DFT (r2SCAN) predicts that ordered ScHf$_{0.25}$Zr$_{0.75}$N$_{2}$ (R$\bar{3}$m, no. 166) has a convex hull distance ΔE$_{hull}$ of 10 meV/atom, a cohesive energy of 6.96 eV/atom, a density of states at the Fermi energy of 0.24 per eV per atom, a bare electronic specific heat coefficient γ of 2.28 mJ/(mol K²), a theoretical density of 6.63 g cm⁻³ and a formation energy with SOC of -2.098 eV/atom.
DFT (r2SCAN) predicts that RhPd5 (Cmmm) has a convex hull distance ΔE$_{hull}$ of 41 meV/atom, a cohesive energy of 4.28 eV/atom, a density of states at the Fermi energy of 1.15 per eV per atom, a bare electronic specific heat coefficient γ of 16.20 mJ/(mol K²) and a theoretical density of 11.83 g cm⁻³.
DFT (r2SCAN) gives CrNb$_{3}$W$_{4}$ (P4/mmm, no. 123) a convex hull distance ΔE$_{hull}$ of 104 meV/atom, a cohesive energy of 6.78 eV/atom, a density of states at the Fermi energy of 0.47 per eV per atom, a bare electronic specific heat coefficient γ of 8.96 mJ/(mol K²), a theoretical density of 13.78 g cm⁻³ and a formation energy with SOC of 0.063 eV/atom.
DFT (r2SCAN) predicts that Ni$_{3}$In$_{7}$ with copper occupying 2 out of 6 nickel sites and lead occupying 6 out of 14 indium sites (remark: it fails the test of stability) has a relative volume change upon formation from the pure elements of -6.54 %, a ΔH$_{f}$ of 0.0250 eV/atom and a signed distance to the convex hull of competing phases (negative if stable) of 0.15 eV/atom.
DFT (r2SCAN) predicts that CaSiZn$_{3}$ (Imma, no. 74) has a convex hull distance ΔE$_{hull}$ of 100 meV/atom, a cohesive energy of 2.49 eV/atom, a density of states at the Fermi energy of 0.28 per eV per atom, a bare electronic specific heat coefficient γ of 3.30 mJ/(mol K²) and a theoretical density of 4.83 g cm⁻³.
harmonic phonons (r²SCAN+U, with PBEsol+U's Born charges) gives NpO$_{6}$Th$_{2}$ (P$\bar{3}$m1, no. 164) an upper limit over lower limit of the lowest-frequency gap in the r2SCAN+U phonon spectrum (set to 1 without a gap) of 1.08, a vibrational zero-point energy at the r2SCAN+U level of 55.5 meV/atom, a vibrational entropy at 298 K (r2SCAN+U) of 202.5 J/(mol K) and a harmonic lattice specific heat at T = 298 K at the r²SCAN+U level of 184.5 J/(mol K).
PET-MAD, harmonic, on a structure that the potential relaxed and DFT didn't gives Ca$_{3}$Sb$_{4}$Y$_{2}$ (P4$_{1}$2$_{1}$2, no. 92) an upper edge divided by lower edge of the lowest-frequency gap in the phonon spectrum computed with a machine-learning force field (1 without a gap) of 1.05, a MLIP zero-point energy E$_{ZPE}$ of 22.9 meV/atom and a S$_{vib}$ (298 K, MLIP) of 366.3 J/(mol K).
DFT (r2SCAN) gives BiGaO$_{6}$Te (P312, no. 149) a C$_{V}$,m at 50 K of 31.5 J/(mol K), a C$_{V}$,m at 100 K of 71.1 J/(mol K), a C$_{V}$,m at 200 K of 133.2 J/(mol K), a C$_{V}$,m at 298 K of 169.2 J/(mol K), a C$_{V}$,m at 600 K of 207.0 J/(mol K) and a C$_{V}$,m at 1000 K of 217.8 J/(mol K).